Computed values

LDA run on Zn₂SiO₄ (zinc orthosilicate) in No. 121 (remark: without LO-TO splitting) finished: top optical phonon = 917 cm-1
PET-MAD-S 1.6 (machine-learned potential) run on TlSbBr₆ in No. 12 (remark: doubtful: it relaxed to a cell whose proportions differ from the given one's by over 8%; without LO-TO splitting) finished: top optical phonon = 246 cm-1